Calculated properties

Task: estimate the DFT-r2SCAN result for NaMgHSe (R-3m).
Answer: hull distance 29 meV atom⁻¹, cohesive energy (E_coh) 2.84 eV atom⁻¹ and density 2.56 g/cm3

Q: What does DFT-r2SCAN give for Ag1 Cl4 Li1 Na2 (Imma, No. 74)?
A: The hull distance is 19 meV atom⁻¹, the cohesive energy (E_coh) is 3.18 eV atom⁻¹ and the density is 3.03 g/cm3.

Task: estimate the DFT-r2SCAN result for RhSbP (P21/c).
Answer: hull distance 0.0 meV atom⁻¹, cohesive energy (E_coh) 4.42 eV atom⁻¹, density 7.65 g/cm3 and energy of formation including the spin-orbit interaction -0.623 eV atom⁻¹

Q: What does r2SCAN+rVV10 give for FrHgCmSe3 (Cmcm, No. 63)?
A: The hull distance is 0.0 meV atom⁻¹, the density is 7.76 g/cm3, the total moment μ_tot is 0.00 μB per formula unit and the energy of formation including the spin-orbit interaction is -1.382 eV atom⁻¹.

Task: estimate the r2SCAN+rVV10 result for Br1 Ce1 H1 I1 (P-3m1, No. 164).
Answer: hull distance 0.0 meV atom⁻¹, cohesive energy (E_coh) 3.98 eV atom⁻¹, density 5.39 g/cm3 and energy of formation including the spin-orbit interaction -1.571 eV atom⁻¹

Task: estimate the DFT-r2SCAN result for F1 Ho1 Se1 (Pnma, No. 62) (remark: 4f levels left out).
Answer: hull distance 0.0 meV atom⁻¹ and density 6.93 g/cm3

Task: estimate the r2SCAN+U result for perovskite KNiF3 (Pm-3m, No. 221).
Answer: hull distance 0.0 meV atom⁻¹ and density 3.97 g/cm3
When KNiF3 (Pm-3m) is measured, the density is 3.978 g/cm³ (perovskite, 298 K, X-ray density, X-ray powder diffraction).

Task: estimate the r2SCAN+rVV10 result for C6H4ClIO2S (P21/c, No. 14).
Answer: hull distance 312 meV atom⁻¹, cohesive energy (E_coh) 4.66 eV atom⁻¹, density 2.44 g/cm3 and energy of formation including the spin-orbit interaction -0.188 eV atom⁻¹

Q: What does r2SCAN+rVV10 give for Ca1 Cl6 K2 (C2/m, No. 12)?
A: The hull distance is 61 meV atom⁻¹, the cohesive energy (E_coh) is 3.30 eV atom⁻¹ and the density is 2.15 g/cm3.

Task: estimate the DFT-r2SCAN result for Ca1 K2 O8 S2 (R-3m, No. 166).
Answer: hull distance 4 meV atom⁻¹, cohesive energy (E_coh) 4.70 eV atom⁻¹ and density 3.01 g/cm3

Q: What does DFT-r2SCAN give for CaAl2SiN4 (Pmn21)?
A: The hull distance is 91 meV atom⁻¹, the cohesive energy (E_coh) is 5.60 eV atom⁻¹ and the density is 3.23 g/cm3.

Task: estimate the r2SCAN+rVV10 result for Br1 Cl5 Cs2 Pt1 (I4mm, No. 107).
Answer: hull distance 3 meV atom⁻¹, cohesive energy (E_coh) 3.28 eV atom⁻¹, density 4.47 g/cm3 and energy of formation including the spin-orbit interaction -1.534 eV atom⁻¹